Simulation summary

PtTe2I [C2/m, monoclinic] / r²SCAN+rVV10 / interband ε2 (0.5 eV) 27 / interband ε2 (0.75 eV) 20 / interband ε2 (1 eV) 17 / interband ε2 (1.25 eV) 21 / interband ε2 (1.5 eV) 16 / interband ε2 (2 eV) 22